DFT results

Task: estimate the DFT-r2SCAN result for BaPdH4 (Cmcm).
Answer: theoretical band gap 0.00 eV

Q: What does DFT-HSE06 give for C3H11NO7P2Zn (P-1)?
A: The theoretical band gap is 6.96 eV.